Computed values

CrKP₂S₅Se₂ in C2, No. 5 | r2SCAN+rVV10 shifted to the HSE06 gap | onset of direct absorption at 1 per μm: 2.85 eV | calculated onset above band gap: 0.10 eV | onset of direct absorption at 10 per μm: 3.13 eV | direct absorption at 589 nm: 0.00 per μm | efficiency of an ideal solar cell 0.5 μm thick by direct absorption: 6.6 %
C9H5ClN2O2 in P-1 | r2SCAN+rVV10 shifted to the HSE06 gap | onset of direct absorption at 1 per μm: 3.41 eV | calculated onset above band gap: 0.01 eV | onset of direct absorption at 10 per μm: 3.41 eV | direct absorption at 589 nm: 0.00 per μm | efficiency of an ideal solar cell 0.5 μm thick by direct absorption: 1.7 %
B₂Ba₂Fe₂MgO₁₈P₄ in P1, No. 1 | r2SCAN+U shifted to the HSE06 gap | onset of direct absorption at 1 per μm: 5.28 eV | calculated onset above band gap: 1.33 eV | onset of direct absorption at 10 per μm: 6.91 eV | direct absorption at 589 nm: 0.00 per μm | efficiency of an ideal solar cell 0.5 μm thick by direct absorption: 0.0 %
CuF₆Mn in R3̄, No. 148 | r2SCAN+U shifted to the HSE06 gap | onset of direct absorption at 1 per μm: 3.30 eV | calculated onset above band gap: 0.22 eV | onset of direct absorption at 10 per μm: 3.32 eV | direct absorption at 589 nm: 0.00 per μm | efficiency of an ideal solar cell 0.5 μm thick by direct absorption: 1.7 %
C₃H₁₀Mn₂N₂Se₂ in Cmc2₁, No. 36 | r2SCAN+rVV10 shifted to the HSE06 gap | onset of direct absorption at 1 per μm: 4.11 eV | calculated onset above band gap: 0.12 eV | onset of direct absorption at 10 per μm: 4.41 eV | direct absorption at 589 nm: 0.00 per μm | efficiency of an ideal solar cell 0.5 μm thick by direct absorption: 0.0 %
H₂O₄Se in P2₁2₁2₁, No. 19 | r2SCAN+rVV10 shifted to the HSE06 gap | onset of direct absorption at 1 per μm: 6.27 eV | calculated onset above band gap: 0.54 eV | onset of direct absorption at 10 per μm: 6.68 eV | direct absorption at 589 nm: 0.00 per μm | efficiency of an ideal solar cell 0.5 μm thick by direct absorption: 0.0 %
lanthanum(III) oxide in R3̄, No. 148 | r2SCAN shifted to the HSE06 gap | onset of direct absorption at 1 per μm: 5.50 eV | calculated onset above band gap: 0.55 eV | onset of direct absorption at 10 per μm: 5.65 eV | direct absorption at 589 nm: 0.00 per μm | efficiency of an ideal solar cell 0.5 μm thick by direct absorption: 0.0 %
Fr2MgTe2 in Ibam | r2SCAN+rVV10 shifted to the HSE06 gap | onset of direct absorption at 1 per μm: 3.07 eV | calculated onset above band gap: 0.39 eV | onset of direct absorption at 10 per μm: 3.75 eV | direct absorption at 589 nm: 0.00 per μm | efficiency of an ideal solar cell 0.5 μm thick by direct absorption: 3.3 %
AgAu₂F₈K in I4̄, No. 82 | r2SCAN shifted to the HSE06 gap | onset of direct absorption at 1 per μm: 3.16 eV | calculated onset above band gap: 0.11 eV | onset of direct absorption at 10 per μm: 3.17 eV | direct absorption at 589 nm: 0.00 per μm | efficiency of an ideal solar cell 0.5 μm thick by direct absorption: 3.0 %
BrGaS in Pmn2₁, No. 31 | r2SCAN+rVV10 shifted to the HSE06 gap | onset of direct absorption at 1 per μm: 3.50 eV | calculated onset above band gap: 0.19 eV | onset of direct absorption at 10 per μm: 4.43 eV | direct absorption at 589 nm: 0.00 per μm | efficiency of an ideal solar cell 0.5 μm thick by direct absorption: 1.2 %
poitevinite (CuSO₄·H₂O) | r2SCAN shifted to the HSE06 gap | onset of direct absorption at 1 per μm: 4.23 eV | calculated onset above band gap: 0.03 eV | onset of direct absorption at 10 per μm: 4.55 eV | direct absorption at 589 nm: 0.00 per μm | efficiency of an ideal solar cell 0.5 μm thick by direct absorption: 0.0 %
barium ferrate in Pnma, No. 62 | r2SCAN+U shifted to the HSE06 gap | onset of direct absorption at 1 per μm: 3.29 eV | calculated onset above band gap: 0.03 eV | onset of direct absorption at 10 per μm: 3.42 eV | direct absorption at 589 nm: 0.00 per μm | efficiency of an ideal solar cell 0.5 μm thick by direct absorption: 2.3 %